{"formula": "LaZnGaAl2", "sg": "I-4m2, #119", "xc": "r²SCAN", "R(450 nm) [%]": 64, "R(550 nm) [%]": 61, "R(633 nm) [%]": 60, "R(650 nm) [%]": 59}
{"formula": "Mg2Rh5ZnSi2", "sg": "P4/mbm, #127", "xc": "r²SCAN", "R(450 nm) [%]": 45, "R(550 nm) [%]": 52, "R(633 nm) [%]": 53, "R(650 nm) [%]": 53}
{"formula": "CaCu3Ga2", "sg": "Cmcm, #63", "xc": "r²SCAN", "R(450 nm) [%]": 52, "R(550 nm) [%]": 62, "R(633 nm) [%]": 66, "R(650 nm) [%]": 66}
{"formula": "LuCoIr2B2", "sg": "Cmmm, #65", "xc": "r²SCAN", "R(450 nm) [%]": 44, "R(550 nm) [%]": 52, "R(633 nm) [%]": 54, "R(650 nm) [%]": 55}